Calculated properties

crystal	space group	case	theory	result	lab value
trigonal SrMg2Sb2(0001) grown on trigonal lanthanum oxide (01-11), coincidence cell 2	-	-	r²SCAN+rVV10	work of separation 1.01 J/m²; shortest distance across 1.99 Å; interface dipole 1.33 eV	-
hexagonal MoRu7 intermetallic	P-6m2, No. 187	at 300 K	DFT (r2SCAN)	frequency below which heat is carried (50%) 144 cm-1; frequency below which heat is carried (90%) 204 cm-1	-
FeGeF4	C2/c	-	r²SCAN+U+rVV10	formation energy -2.27 eV/atom	-
3R-tantalum(IV) sulfide	R3m, No. 160	-	rev-vdW-DF2	density 7.01 g/cm³; energy above competing phases -5 meV/atom	TaS2 (hexagonal, P63/mmc): density = 6.86 g/cm³
orthorhombic PdSbO4	Pnc2, No. 30	-	hybrid DFT (HSE06)	calculated least direct gap 1.03 eV	-
trigonal Rb3CeNb2O8 (rubidium cerium niobium oxide)	P-3m1, No. 164	-	r²SCAN+U	electrons per atom (filled shells, Nb 4d) 2.7; band centre from the valence band top (filled shells, Nb 4d) -5.44 eV; electrons per atom (filled shells, O 2p) 4.9; band centre from the valence band top (filled shells, O 2p) -4.31 eV	-
monoclinic Sr2Cu2SnSe5 (strontium copper tin selenide)	C2/m, No. 12	-	DFT-PBEsol	density of states within about 0.2 eV of the Fermi level 0.289 states/eV per atom	-
orthorhombic U3Co2Si7 (uranium cobalt silicide)	Cmmm, No. 65	-	DFT (r2SCAN)	electrons per atom (filled shells, Si 3p) 2.5; band centre from the Fermi level (filled shells, Si 3p) -3.67 eV	-
La1.25Gd0.75O3	P-3m1	random alloy	DFT (r2SCAN)	formation energy -3.67 eV/atom	-
L12 ScIr3	Pm-3m	-	HSE12	density of states within about 0.2 eV of the Fermi level 0.586 states/eV per atom; mean Fermi velocity 6.440 10⁵ m/s	-
CeCoAl	C2/m	(100) surface, ending in Al over Ce	DFT (r2SCAN)	outer atoms move out from slab middle (Al) -0.07 Å	-
monoclinic KNiGa2(PO4)3·2H2O(20-1) slab	C2/c, No. 15	O-terminated, with O, O and O beneath, from the bulk band edges	hybrid DFT (HSE06)	surface ionization energy 8.69 eV	-
triclinic KPb2CuF8 (potassium lead copper fluoride)	P-1, No. 2	-	hybrid DFT (HSE06)	calculated band gap 1.29 eV	-
monoclinic Ti5N2 (titanium nitride)	C2/c, No. 15	-	DFT (r2SCAN)	formation energy -1.22 eV/atom	-
Nb3As2P	Imm2	neutral Nb vacancy (site 2 of 4), 36-atom cell	r²SCAN+SOC	density of states within about 0.4 eV of the Fermi level 0.429 states/eV per atom	-
hexagonal Mn4ZnSiC2	P-6m2, No. 187	-	DFT (r2SCAN)	resistivity times mean free path along worst axis 122 ×10⁻¹⁶ Ω m²	-